Task: estimate the PBE+D3(BJ) result for SbTeI (P21/c).
Answer: volume of the unit cell 435.8 Å³ and number of atoms in the cell 12

Task: estimate the PET-OMat-S (machine-learned potential) result for PdRuSi<sub>4</sub> (R-3m).
Answer: cell volume (hexagonal axes) 281.9 Å³, number of formula units Z 3 and volume per atom 15.66 Å³

Task: estimate the r2SCAN result for RuNiNb<sub>4</sub> (P2/m).
Answer: cell volume V 97.45 Å³, number of atoms in the cell 6 and volume per atom 16.24 Å³

Task: estimate the PET-MAD-S 1.6 (machine-learned potential) result for GaIn<sub>2</sub>LuN<sub>4</sub> (P3m1).
Answer: conventional cell volume 118.1 Å³ and number of atoms in the cell 8

Task: estimate the PBEsol result for ZnMg<sub>3</sub>Se<sub>4</sub> (R-3m).
Answer: cell volume V (hexagonal axes) 474.2 Å³ and number of formula units Z 3

Q: What does HSE06 give for Lu<sub>4</sub>Te<sub>2</sub>SeS (P2/m)?
A: The volume of the conventional unit cell is 192.7 Å³ and the number of formula units Z is 1.

Task: estimate the r2SCAN result for U<sub>3</sub>Cs<sub>2</sub>Po<sub>2</sub>O<sub>14</sub> (P-1).
Answer: unit cell volume 401.3 Å³, number of formula units Z 1 and volume per atom 19.11 Å³

Q: What does r2SCAN+D3(BJ) give for Sn<sub>4</sub>NbS<sub>8</sub>Se<sub>2</sub> (C2/m)?
A: The unit cell volume is 695.0 Å³ and the number of atoms in the cell is 30.